Simulation summary

Compound & Space group & Theory & Result \\
\hline
Pt$_2$Ni & #62 & DFT-r2SCAN & absolute local spin moment on Ni including SOC 1.05 μB; absolute local spin moment on Pt including SOC 0.28 μB; spin contribution to the total magnetic moment with SOC 1.53 μB per formula unit \\
UCo2P2 & P4/nmm & DFT-r2SCAN & absolute local spin moment on U including SOC 1.72 μB \\
AgTl$_2$Br$_3$Cl & #38 & r2SCAN+rVV10 & absolute local spin moment on Ag including SOC 0.26 μB \\
AgPuO$_5$P & #15 & r2SCAN+U & absolute local spin moment on Pu including SOC 3.33 μB; spin contribution to the total magnetic moment with SOC 3.84 μB per formula unit \\
Ir$_3$Co$_7$ & #12 & DFT-r2SCAN & absolute local spin moment on Co including SOC 2.10 μB; absolute local spin moment on Ir including SOC 0.75 μB; spin contribution to the total magnetic moment with SOC 16.30 μB per formula unit \\
UK$_3$S$_4$ & #13 & r2SCAN+rVV10 & absolute local spin moment on U including SOC 1.08 μB \\
Fe$_2$FrTe$_3$ & #63 & r2SCAN+rVV10 & absolute local spin moment on Fe including SOC 3.21 μB \\
Yb2HgO4 & C2/m & DFT-r2SCAN & absolute local spin moment on Yb including SOC 0.85 μB \\
Mn$_2$TlRb$_2$Cl$_7$ & #139 & r2SCAN+U+rVV10 & absolute local spin moment on Mn including SOC 4.43 μB \\
ZnFeSb$_2$ & #164 & DFT-r2SCAN & absolute local spin moment on Fe including SOC 2.56 μB \\
VU$_2$Rb$_2$S$_6$ & #12 & r2SCAN+rVV10 & absolute local spin moment on U including SOC 1.87 μB; absolute local spin moment on V including SOC 2.27 μB; spin contribution to the total magnetic moment with SOC 6.77 μB per formula unit \\
Sn$_6$Ir$_4$Sc & #121 & DFT-r2SCAN & absolute local spin moment on Sc including SOC 0.27 μB \\